r²SCAN + spin-orbit coupling run on Mg₃Cu₂Zn₂P₄ (P-3m1), electrons as charge carriers (remark: The undoped crystal's own electrons and holes change the coefficient by 10 μV/K or more up to 10²⁰ per cm³ at 300 K, up to 10²⁰ at 600 K and up to 10²⁰ at 900 K, and the second set's often at heavier doping and lower temperature too. Those values hang on the overlap, and on giving electrons and holes the same relaxation time. r2SCAN can close a real gap. HSE06 gives these bands a gap of 0.13 eV) finished: 300 K Seebeck coefficient when doped to 1e+18 carriers per cubic centimeter = -8 uV/K, 300 K Seebeck coefficient when doped to 1e+19 carriers per cubic centimeter = -10 uV/K, 300 K Seebeck coefficient when doped to 1e+20 carriers per cubic centimeter = -27 uV/K, 300 K Seebeck coefficient when doped to 1e+21 carriers per cubic centimeter = -26 uV/K